Calculated properties

Within r²SCAN, colquiriite-type LiSAF is found to have a field gradient Vzz (F) of 5.76 ×10²¹ V/m² and a field gradient's asymmetry (F) of 0.27.